We ran r2SCAN+rVV10 on tetragonal ordered Mg0.5Cd0.5Te in No. 122 and found that its unit cell volume (16 atoms) is 543.5 Å³.

We ran optB86b-vdW on InBr3 in C2/m and found that its conventional cell volume is 499.7 Å³, its number of formula units Z is 4 and its volume per atom is 31.23 Å³.